{"compound": "HfO2", "space_group": "Pca21", "method": "GGA-PBEsol", "cell volume (12 atoms) [Å³]": 132.2}
{"compound": "TiVO4", "space_group": "I41md", "method": "r2SCAN+U", "cell volume (24 atoms) [Å³]": 243.1}
{"compound": "TcAl12", "space_group": "Im-3", "method": "r²SCAN", "cell volume (26 atoms) [Å³]": 418.1}
{"compound": "OI-TiO2", "space_group": "Pbca", "method": "HSE06+D3", "cell volume [Å³]": 214.3, "number of formula units Z": 8, "volume per atom [Å³]": 8.930}
{"compound": "Ag5Zn4", "space_group": "I4/mmm", "method": "r²SCAN", "cell volume [Å³]": 285.1, "number of formula units Z": 2}
{"compound": "Hf4Te5S3", "space_group": "Cm", "method": "r2SCAN+D3(BJ)", "cell volume [Å³]": 676.5, "number of atoms in the cell": 24}
{"compound": "Ti2W", "space_group": "I4/mmm", "method": "EAM (force field)", "cell volume (Z = 2) [Å³]": 101.8}
{"compound": "Hf3V8Mo", "space_group": "R3m", "method": "r²SCAN", "cell volume (hexagonal axes) [Å³]": 564.8, "number of formula units Z": 3, "volume per atom [Å³]": 15.69}
{"compound": "ordered Mg0.2Zn0.8S0.6Se0.4", "space_group": "R3m", "method": "MACE-MPA-0 (machine-learned potential)", "cell volume (hexagonal axes) [Å³]": 666.4, "number of atoms in the cell": 30}
{"compound": "SrPCl", "space_group": "I4mm", "method": "GGA-PBEsol", "cell volume (6 atoms) [Å³]": 170.6}
{"compound": "Ac2NOCl", "space_group": "P3m1", "method": "MACE-MPA-0 (machine-learned potential)", "cell volume (Z = 1) [Å³]": 119.8, "volume per atom [Å³]": 23.97}
{"compound": "YScCu2Ga2", "space_group": "P-3m1", "method": "r2SCAN+D3(BJ)-ATM", "cell volume [Å³]": 105.2, "number of formula units Z": 1}
{"compound": "LiCo6P4", "space_group": "P-6m2", "method": "GGA-PBE", "cell volume (11 atoms) [Å³]": 123.1}
{"compound": "Ag2HgGeSe3Te", "space_group": "Cm", "method": "HSE", "cell volume [Å³]": 448.4, "number of formula units Z": 2, "volume per atom [Å³]": 28.02}
{"compound": "LaTiO3(OH)", "space_group": "Aem2", "method": "r2SCAN+rVV10", "cell volume [Å³]": 338.2, "number of formula units Z": 4}
{"compound": "Ga3Al5O12", "space_group": "R3", "method": "HSE", "cell volume (hexagonal axes) [Å³]": 532.8, "number of formula units Z": 3, "volume per atom [Å³]": 8.880}
{"compound": "Co2Ni4Pt3", "space_group": "C2/m", "method": "GGA-PBEsol", "cell volume (18 atoms) [Å³]": 221.5, "volume per atom [Å³]": 12.30}
{"compound": "PbCa3S4", "space_group": "Cmmm", "method": "PET-OMat-S (machine-learned potential)", "cell volume [Å³]": 390.7, "number of formula units Z": 2}
{"compound": "PbZnSeTe", "space_group": "P3m1", "method": "GGA-PBE", "cell volume [Å³]": 138.4, "number of formula units Z": 1}
{"compound": "1T-cobalt ditelluride", "method": "rev-vdW-DF2", "cell volume [Å³]": 67.16, "number of atoms in the cell": 3}
{"compound": "PbCdSnTeSe2", "space_group": "Cm", "method": "GGA-PBEsol", "cell volume (Z = 4) [Å³]": 655.0}
{"compound": "Pb2STe", "space_group": "C2/m", "method": "SevenNet-l3i5 (machine-learned potential)", "cell volume [Å³]": 494.6, "number of formula units Z": 4, "volume per atom [Å³]": 30.91}
{"compound": "NiAu2", "space_group": "Cmcm", "method": "r²SCAN", "cell volume [Å³]": 182.8, "number of formula units Z": 4}
{"compound": "Pt8ZnCd5Al2", "space_group": "Amm2", "method": "r²SCAN", "cell volume [Å³]": 513.2, "number of formula units Z": 2}
{"compound": "Zr2Ta2O9", "space_group": "P2/m", "method": "r²SCAN", "cell volume (13 atoms) [Å³]": 183.3}
{"compound": "K5NaMnCl8", "space_group": "Immm", "method": "GGA-PBEsol", "cell volume (30 atoms) [Å³]": 891.2}
{"compound": "Sc4RuCo", "space_group": "I422", "method": "r²SCAN", "cell volume (12 atoms) [Å³]": 230.0}
{"compound": "SbTeSe4", "space_group": "P2/m", "method": "r2SCAN+rVV10", "cell volume (Z = 1) [Å³]": 162.1, "volume per atom [Å³]": 27.01}
{"compound": "Sc6CuP2", "space_group": "P-62m", "method": "r2SCAN+D3(BJ)-ATM", "cell volume [Å³]": 170.5, "number of atoms in the cell": 9}
{"compound": "tetraarsenic triselenide (As4Se3)", "space_group": "Pnma", "method": "rVV10", "cell volume (28 atoms) [Å³]": 795.2}
{"compound": "Bi3As5O12", "space_group": "P1", "method": "SevenNet-0+D3(BJ) (machine-learned potential)", "cell volume (20 atoms) [Å³]": 325.4, "volume per atom [Å³]": 16.27}
{"compound": "TlTaF6", "space_group": "Fm-3m", "method": "LDA", "cell volume (Z = 4) [Å³]": 773.6}